DFT results

compound; symmetry; method; result; experiment
monoclinic ZnTi5N6; C2/m; r²SCAN; "shear modulus 178 GPa; Young modulus 441 GPa; Poisson's coefficient ν 0.24; mass per unit volume 5.64 g cm⁻³; bulk modulus under hydrostatic loading 279 GPa; elastic anisotropy index Aᵁ 0.01"; -
cubic ScPtAs; F-43m; r²SCAN; "shear modulus 50.6 GPa; Young modulus 134 GPa; Poisson's coefficient ν 0.33; mass per unit volume 9.08 g cm⁻³; bulk modulus under hydrostatic loading 130 GPa; elastic anisotropy index Aᵁ 0.41"; -
orthorhombic Y3Ni4P4; Immm; r²SCAN; "shear modulus 90.4 GPa; Young modulus 224 GPa; Poisson's coefficient ν 0.24; mass per unit volume 6.11 g cm⁻³; bulk modulus under hydrostatic loading 141 GPa; elastic anisotropy index Aᵁ 0.11"; -
monoclinic BaAl2SnS6; C2/c; r²SCAN+rVV10; "shear modulus 23.2 GPa; Young modulus 61.1 GPa; Poisson's coefficient ν 0.32; mass per unit volume 3.53 g cm⁻³; bulk modulus under hydrostatic loading 55.2 GPa; elastic anisotropy index Aᵁ 0.89"; -
hexagonal Sc3P2Se; P6_3/mmc; r²SCAN; "shear modulus 67.8 GPa; Young modulus 165 GPa; Poisson's coefficient ν 0.22; mass per unit volume 3.94 g cm⁻³; bulk modulus under hydrostatic loading 97.8 GPa; elastic anisotropy index Aᵁ 0.06"; -
spinel mercury indium sulfide; -; r²SCAN; "shear modulus 22.9 GPa; Young modulus 62.1 GPa; Poisson's coefficient ν 0.36; mass per unit volume 5.66 g cm⁻³; bulk modulus under hydrostatic loading 72.3 GPa; elastic anisotropy index Aᵁ 2.1"; density = 5.79 g/cm³ (spinel, directly measured density)
cubic Sc4As3Se; Pm-3m; r²SCAN; "shear modulus 63.8 GPa; Young modulus 156 GPa; Poisson's coefficient ν 0.22; mass per unit volume 4.92 g cm⁻³; bulk modulus under hydrostatic loading 92.7 GPa; elastic anisotropy index Aᵁ 0.38"; -
triclinic US2O9; P-1; r²SCAN; "shear modulus 15.6 GPa; Young modulus 39.8 GPa; Poisson's coefficient ν 0.27; mass per unit volume 4.31 g cm⁻³; bulk modulus under hydrostatic loading 24.3 GPa; elastic anisotropy index Aᵁ 3.0"; -
tetragonal CuAuIn2Te4; I-42m; r²SCAN+rVV10; "shear modulus 18.3 GPa; Young modulus 49.2 GPa; Poisson's coefficient ν 0.34; mass per unit volume 6.65 g cm⁻³; bulk modulus under hydrostatic loading 52.1 GPa; elastic anisotropy index Aᵁ 0.95"; -
tetragonal UNiAs2; P4/nmm; r²SCAN; shear modulus 43 GPa; -
tetragonal HoFe2Ge2; I4/mmm; r²SCAN; "shear modulus 58 GPa; Young modulus 148 GPa"; -
orthorhombic MgAg6In; Amm2; r²SCAN; "shear modulus 21.7 GPa; Young modulus 60.4 GPa; Poisson's coefficient ν 0.39; mass per unit volume 9.13 g cm⁻³; bulk modulus under hydrostatic loading 90.8 GPa; elastic anisotropy index Aᵁ 1.2"; -